Simulation summary

crystal	space group	theory	DOS at E_F [per eV per atom]
Zn4Sc3Ge4	C2/m	r²SCAN	0.29
PtBa3As4	Immm	r²SCAN+rVV10	0.23
Pd6ScLa	P4/mmm	r²SCAN	0.29
In2Au8Si	Cm	r²SCAN	0.27
Au2AgPtPd4	P4/mmm	r²SCAN	0.82
Pt6MgY	P4/mmm	r²SCAN	0.85
ZnPdMgSr	R3m	r²SCAN	0.51
TbB2C2	P4/mbm	r²SCAN	0.18
Ir	P63/mmc	r²SCAN	0.94
MoWTe2S2	P-6m2	r²SCAN+rVV10	0.059
PbPd5Sb	P4/mmm	r²SCAN	0.39
GaPtSi	F-43m	r²SCAN	0.34